Crystal	Space group	Theory	Remark	Result
BaCuAgO2	C2/c	PBEsol	-	conventional cell volume (Z = 4) 341.0 Å³; volume per atom 17.05 Å³
Ta12OsRu3	I4/mmm	PET-OMat-S (machine-learned potential)	-	conventional cell volume 547.6 Å³; number of formula units Z 2
CuRhTe2	P-3m1	r2SCAN	-	conventional cell volume 81.60 Å³; number of atoms in the cell 4
Pt3TeSSe4	Cm	GFN1-xTB (tight binding)	-	conventional cell volume (Z = 2) 353.0 Å³
BaCu5Au7	Imm2	r2SCAN	-	conventional cell volume (Z = 2) 441.7 Å³
B2 LuZn	-	r2SCAN	-	conventional cell volume 41.72 Å³; number of formula units Z 1; volume per atom 20.86 Å³
MoAu2	C2/c	PBEsol	-	conventional cell volume (12 atoms) 195.0 Å³; volume per atom 16.25 Å³
Al3P3N8	R-3m	PBE	-	conventional cell volume (hexagonal axes) 356.2 Å³; number of atoms in the cell 42
Ca2TiMnO6	P4/mmm	PET-OMat-S (machine-learned potential)	not the ground state	conventional cell volume (10 atoms) 113.7 Å³
TlAs	F-43m	r2SCAN	-	conventional cell volume (8 atoms) 246.1 Å³
Li2Mg3Ge2Te6	R-3m	r2SCAN+rVV10	-	conventional cell volume (hexagonal axes) 991.4 Å³; number of formula units Z 3
ScAl4N5	I-4m2	MS-PBEl	-	conventional cell volume 227.4 Å³; number of formula units Z 2; volume per atom 11.37 Å³